Calculated properties

vdW-DF3-opt2 predicts that Ge3As2Se6 (space group R-3m) has a unit-cell volume (hexagonal axes) of 744.8 Å³, a number of formula units Z of 3 and a volume per atom of 22.57 Å³.
r2SCAN+D3(BJ) gives bismuth selenobromide (BiSeBr) (space group P2$_{1}$/m, no. 11) a volume of the unit cell (6 atoms) of 192.4 Å³.
OFR2 predicts that CoPtNi (space group Imm2) has a volume of the unit cell of 72.94 Å³, a number of atoms in the cell of 6 and a volume per atom of 12.16 Å³.
r2SCAN meta-GGA predicts that Ta$_{5}$Se$_{4}$ (space group I4/m, no. 87) has a volume of the conventional unit cell (Z = 2) of 333.2 Å³ and a volume per atom of 18.51 Å³.
rev-vdW-DF2 gives GeSc$_{4}$Te$_{7}$ (space group P$\bar{3}$m1, no. 164) a cell volume V (12 atoms) of 350.4 Å³.
r2SCAN meta-GGA gives InSnSb (space group P3m1) a unit-cell volume of 88.31 Å³, a number of formula units Z of 1 and a volume per atom of 29.44 Å³.
r2SCAN+rVV10 predicts that Ir$_{3}$Sn$_{2}$Pb (space group R32, no. 155) has a volume of the conventional unit cell (hexagonal axes, 36 atoms) of 709.9 Å³ and a volume per atom of 19.72 Å³.
r2SCAN+U gives KBaWMoO6 (space group F-43m) a unit cell volume (Z = 4) of 528.4 Å³.
PET-MAD-S 1.6 (machine-learned potential) gives Sc$_{2}$Cu$_{2}$Al$_{2}$InSn (space group Cmmm, no. 65) a conventional cell volume of 284.3 Å³ and a number of atoms in the cell of 16.
DFT (PBE) gives VFeP (space group F$\bar{4}$3m, no. 216) a cell volume V of 152.2 Å³ and a number of formula units Z of 4.
SevenNet-0 (machine-learned potential) predicts that ordered YAlGe$_{0.5}$Si$_{0.5}$ (space group Amm2, no. 38) has a volume of the conventional unit cell (12 atoms) of 242.4 Å³ and a volume per atom of 20.20 Å³.
DFT (PBE) gives FePd (space group Pm-3m) (remark: not the ground state) a unit cell volume (2 atoms) of 28.51 Å³ and a volume per atom of 14.25 Å³.
DFT (PBEsol) predicts that Fe3GaO (space group Pm-3m) has a conventional cell volume of 53.66 Å³, a number of formula units Z of 1 and a volume per atom of 10.73 Å³.
DFT-LDA gives RbCu$_{3}$SSe (space group P3m1, no. 156) a volume of the conventional unit cell of 141.7 Å³ and a number of atoms in the cell of 6.
DFT (PBE) predicts that ordered Ge$_{0.5}$Si$_{0.5}$C (space group P6$_{3}$mc, no. 186) has a conventional cell volume of 90.61 Å³ and a number of atoms in the cell of 8.
DFT (PBEsol) predicts that AlBAsSb (space group Pmm2) has a volume of the conventional unit cell (4 atoms) of 82.01 Å³ and a volume per atom of 20.50 Å³.
PET-OMat-S (machine-learned potential) gives UCoGa$_{5}$ (space group P4/mmm, no. 123) a unit-cell volume of 121.5 Å³, a number of atoms in the cell of 7 and a volume per atom of 17.35 Å³.
r2SCAN+rVV10 gives SrGdAuTe$_{2}$Se (space group Cmcm, no. 63) a unit cell volume of 682.1 Å³, a number of formula units Z of 4 and a volume per atom of 28.42 Å³.
r2SCAN meta-GGA gives SrBe$_{2}$AsP (space group I4mm, no. 107) a volume of the unit cell (Z = 2) of 176.5 Å³.
r2SCAN+D3(BJ) gives FrNa$_{2}$AsSe$_{4}$ (space group I$\bar{4}$2m, no. 121) a cell volume V (Z = 2) of 513.7 Å³ and a volume per atom of 32.11 Å³.
r2SCAN meta-GGA gives MgAgCu2 (space group I4/mmm) a unit cell volume of 115.6 Å³ and a number of atoms in the cell of 8.
DFT (PBEsol) predicts that half-Heusler CuMgBi (space group F$\bar{4}$3m, no. 216) has a volume of the conventional unit cell (12 atoms) of 254.3 Å³.
r2SCAN meta-GGA gives Mn2RhTe6 (space group P21/c) a unit cell volume (36 atoms) of 929.2 Å³.
DFT (PBE) predicts that ordered Sn$_{0.25}$Si$_{0.25}$Ge$_{0.5}$ (space group P$\bar{4}$m2, no. 115) has a cell volume of 102.6 Å³ and a number of atoms in the cell of 4.
r2SCAN meta-GGA predicts that LiW6Ge (space group Pm-3) has a unit cell volume of 120.4 Å³ and a number of formula units Z of 1.
DFT (PBE) predicts that germanium(IV) sulfide (GeS$_{2}$) (space group P6$_{2}$22, no. 180) has a unit cell volume of 273.0 Å³, a number of formula units Z of 3 and a volume per atom of 30.34 Å³.
HSE03+SOC predicts that tetragonal AuLa<sub>3</sub>N<sub>3</sub> (space group P4/mmm) has a volume of the conventional unit cell (7 atoms) of 128.0 Å³.
PBE+D3(BJ) predicts that ordered GaSe$_{0.5}$S$_{0.5}$ (space group P$\bar{6}$m2, no. 187) has a unit-cell volume of 183.8 Å³ and a number of atoms in the cell of 8.
PET-OMAD-S+D3(BJ) (machine-learned potential) predicts that orthorhombic silver aluminum oxide has a unit cell volume (Z = 4) of 196.1 Å³.
r2SCAN meta-GGA predicts that CsBaLuF$_{6}$ (space group R3, no. 146) has a volume of the conventional unit cell (hexagonal axes) of 622.4 Å³ and a number of atoms in the cell of 27.
r2SCAN meta-GGA gives NaBa$_{4}$Y$_{2}$B$_{8}$O$_{18}$Cl$_{3}$ (space group P4$_{2}$nm, no. 102) a conventional cell volume (Z = 2) of 1079 Å³.
vdW-DF2 predicts that CsIS$_{2}$O (space group Cm, no. 8) has a unit cell volume of 318.5 Å³ and a number of formula units Z of 2.